Computed values

DFT-PBEsol gives monoclinic C2GeSi11Sn2 (space group Cm, No. 8) a cell volume V (32 atoms) of 599.3 Å³. DFT (r2SCAN) predicts that orthorhombic Ag5F2S4V (space group Amm2, No. 38) has a cell volume V of 457.7 Å³, a number of atoms in the cell of 24 and a volume per atom of 19.07 Å³. vdW-DF-cx gives body-centered cubic K a unit cell volume of 148.5 Å³ and a number of atoms in the cell of 2. r²SCAN+SOC gives Ta3Ru3AgAl (space group Pmm2) a unit cell volume (8 atoms) of 125.6 Å³. DFT-PBEsol predicts that trigonal BMoW (space group P3m1, No. 156) has a unit-cell volume of 38.04 Å³ and a number of formula units Z of 1. r²SCANh predicts that BiScTe3 (space group R3m) has a volume of the unit cell (hexagonal axes) of 497.1 Å³ and a number of atoms in the cell of 15. PET-MAD-S 1.6 (machine-learned potential) gives monoclinic K2S4SnTh (space group P2/m, No. 10) a unit cell volume (8 atoms) of 224.3 Å³. HSE06+D3(BJ) gives monoclinic Ga2SSe2 (space group Cm, No. 8) a unit cell volume (20 atoms) of 425.5 Å³. DFT-PBEsol gives hexagonal BC7Cs (space group P63/mmc, No. 194) a conventional cell volume of 261.7 Å³ and a number of atoms in the cell of 18. r²SCAN+rVV10 predicts that tetragonal NiPo (space group P4/nmm, No. 129) has a unit-cell volume of 89.88 Å³, a number of formula units Z of 2 and a volume per atom of 22.47 Å³. r²SCAN+rVV10 gives CsCrTe2 (space group R-3m) a unit cell volume (hexagonal axes, Z = 3) of 386.3 Å³. DFT (LDA) predicts that cubic AlO4Ta (space group F-43m, No. 216) has a unit cell volume of 558.3 Å³ and a number of formula units Z of 4. MACE-MPA-0 (machine-learned potential) gives monoclinic HfO2STeZr (space group P21, No. 4) a volume of the conventional unit cell of 201.3 Å³, a number of formula units Z of 2 and a volume per atom of 16.77 Å³. rev-vdW-DF2 gives In3Ga3S2Te4 (space group Cm) a conventional cell volume of 740.0 Å³, a number of atoms in the cell of 24 and a volume per atom of 30.83 Å³. r²SCAN+U predicts that HfV4O6 (space group C2/m) has a volume of the unit cell (22 atoms) of 243.1 Å³. DFT (r2SCAN) gives Mg6MnAs2 (space group P-62c) (remark: not the ground state) a unit cell volume of 364.9 Å³, a number of atoms in the cell of 18 and a volume per atom of 20.27 Å³. DFT (r2SCAN) predicts that GeSeS (space group I212121) has a cell volume V of 315.1 Å³ and a number of atoms in the cell of 12. MACE-MPA-0 (machine-learned potential) gives hexagonal Al3RuTa2 (space group P63/mmc, No. 194) a unit cell volume of 186.5 Å³ and a number of formula units Z of 2. DFT (r2SCAN) predicts that orthorhombic B3VZr (space group Cmcm, No. 63) has a conventional cell volume (Z = 4) of 197.0 Å³. PBE+U gives KCoAsO4 (space group R-3) a unit-cell volume (hexagonal axes, Z = 6) of 656.5 Å³. DFT (r2SCAN) predicts that orthorhombic CaH8Re (space group Imm2, No. 44) has a volume of the conventional unit cell of 164.4 Å³, a number of formula units Z of 2 and a volume per atom of 8.220 Å³. r²SCAN+U+rVV10 gives triclinic Cl8Co2NaTl (space group P-1, No. 2) a cell volume V of 307.7 Å³, a number of atoms in the cell of 12 and a volume per atom of 25.64 Å³. DFT-PBE gives orthorhombic C4MoNbW2 (space group Cmm2, No. 35) a unit-cell volume (Z = 2) of 171.7 Å³. DFT (r2SCAN) predicts that tetragonal Au2MgSr (space group P4/mmm, No. 123) has a unit-cell volume (4 atoms) of 90.12 Å³.